Computed values

r2SCAN predicts that As1 O8 V1 Y2 (I-4m2) has an αe of 3.95, an electron polaron stabilization energy of 276 meV, an electron polaron mass of 5.8 m0, an αh of 5.66 and an average ħω_LO of 66 meV.

r2SCAN predicts that L12 Ag3Au has a CIELAB lightness L* of 96, an a* (CIELAB colour) of -1, a CIELAB b* of 14 and a chroma (C*ab) of 14.